DFT results

- HgZnSeTe [Pmn21]: GGA-PBEsol formation enthalpy -0.3 eV atom⁻¹
- Al6Ga3Hf2Zr [Fmmm]: DFT-LDA (remark: doubtful: it includes the strain energy of another functional's geometry) formation enthalpy -0.5 eV atom⁻¹
- K4Pd3Se2 [P-3m1]: r²SCAN formation enthalpy -0.7 eV atom⁻¹
- Sc3ZrRu4 [R-3m]: r²SCAN formation enthalpy -0.6 eV atom⁻¹
- MnPdPt [I4/mmm]: r²SCAN formation enthalpy -0.5 eV atom⁻¹
- C4Mo3Nb [Fmm2]: GGA-PBEsol formation enthalpy -0.2 eV atom⁻¹
- AgIrY3 [Fmmm]: r²SCAN formation enthalpy -0.5 eV atom⁻¹
- CdSn2F6·6H2O [P-1]: r²SCAN+rVV10 formation enthalpy -1.5 eV atom⁻¹
- Al2AuLa8 [C2/m]: r²SCAN formation enthalpy -0.3 eV atom⁻¹
- Mn2FeCoHfZrSi4 [P2]: PET-OMat-S (machine-learned potential) formation enthalpy -0.6 eV atom⁻¹
- A15 AuZr3: HSE (remark: doubtful: it includes the strain energy of another functional's geometry) formation enthalpy -0.3 eV atom⁻¹
- Cu5Mg [C2/m]: r²SCAN formation enthalpy 0.0 eV atom⁻¹
- AlGa2N3 [P31m]: PET-OMat-S (machine-learned potential) formation enthalpy -0.8 eV atom⁻¹
- FeGe3K2Se8 [P21]: PBE0 formation enthalpy -0.7 eV atom⁻¹
- O3W [P2]: r²SCAN formation enthalpy -2.3 eV atom⁻¹; vs experimental value: O3W (P21/c): formation enthalpy = -201.45 kcal/mol (298 K, yellow form)
- Ag8MnIn7Te12Se3I [P1]: r²SCAN+rVV10 formation enthalpy -0.4 eV atom⁻¹
- Au4Mg3Zn2 [C2/m]: r²SCAN formation enthalpy -0.4 eV atom⁻¹
- La3Ni2Ge4 [C2/m]: r²SCAN formation enthalpy -0.8 eV atom⁻¹
- B4RaS7 [Pmn21]: r²SCAN formation enthalpy -0.8 eV atom⁻¹
- LiCo2Cl6 [C2/c]: r²SCAN+U+rVV10 formation enthalpy -1.0 eV atom⁻¹
- CuS3Ta [Pnma]: HSE06+D3 formation enthalpy -0.9 eV atom⁻¹
- As2CuLa6 [P-62m]: r²SCAN+rVV10 formation enthalpy -0.8 eV atom⁻¹
- B4LaRh4 [P42/n]: r²SCAN formation enthalpy -0.7 eV atom⁻¹
- CuMnNaSe2 [P3m1]: r²SCAN formation enthalpy -0.9 eV atom⁻¹
- In4PAsBiSb [Pm]: r²SCAN formation enthalpy -0.2 eV atom⁻¹
- CaP2Zn2 [P-3m1]: r²SCAN formation enthalpy -0.8 eV atom⁻¹
- Cr2Pd5Pt5 [C2/m]: r²SCAN formation enthalpy -0.2 eV atom⁻¹
- CaMgO2 [Pnma]: r²SCAN formation enthalpy -3.0 eV atom⁻¹
- BiSbTe3 [R3m]: r²SCAN+rVV10 formation enthalpy -0.2 eV atom⁻¹
- MoRhTa2 [Fm-3m]: r²SCAN formation enthalpy -0.3 eV atom⁻¹
- NbVW [P4/nmm]: r²SCAN formation enthalpy 0.0 eV atom⁻¹
- CdNa2Se2 [P3m1]: SOGGA formation enthalpy -0.8 eV atom⁻¹